* CuMgPdF6 (space group P4_2nm): DFT (r2SCAN) splitting between the top valence band and the next same-spin band 0.49 eV
* PbOs(PO4)2 (space group C2/m): DFT (r2SCAN) splitting between the top valence band and the next same-spin band 0.51 eV
* KAgFeBr5 (space group C2/c): r2SCAN+U+rVV10 splitting between the top valence band and the next same-spin band 0.02 eV
* KGdTe4 (space group P4/nbm): r2SCAN+rVV10 splitting between the top valence band and the next same-spin band 0.62 eV
* Cs2AgVBr6 (space group Fm-3m): r2SCAN+U+rVV10 splitting between the top valence band and the next same-spin band 0.00 eV
* CeTi2O5 (space group P-1): r2SCAN+U splitting between the top valence band and the next same-spin band 0.26 eV
* Ag2Mg3(AsO4)3 (space group C2/c): DFT (r2SCAN) splitting between the top valence band and the next same-spin band 0.03 eV
* SrIn2PaCl8 (space group Pmmm): r2SCAN+rVV10 splitting between the top valence band and the next same-spin band 0.58 eV
* TlPuS2 (space group R-3m): r2SCAN+rVV10 splitting between the top valence band and the next same-spin band 0.50 eV
* NiTi2O5 (space group C2/c): r2SCAN+U splitting between the top valence band and the next same-spin band 0.00 eV
* PbMgMnCl6 (space group P-31c): r2SCAN+U+rVV10 splitting between the top valence band and the next same-spin band 0.23 eV
* Sr6CuRu2O12 (space group C2/m): DFT (r2SCAN) splitting between the top valence band and the next same-spin band 0.47 eV
* K2NpGeS4 (space group P2/m): r2SCAN+rVV10 splitting between the top valence band and the next same-spin band 0.28 eV
* Cs3YU2Se6 (space group C2/m): r2SCAN+rVV10 splitting between the top valence band and the next same-spin band 0.00 eV
* K3MnCl7 (space group P4/mbm): r2SCAN+U+rVV10 splitting between the top valence band and the next same-spin band 0.00 eV
* LiUI4 (space group C2/m): r2SCAN+rVV10 splitting between the top valence band and the next same-spin band 0.00 eV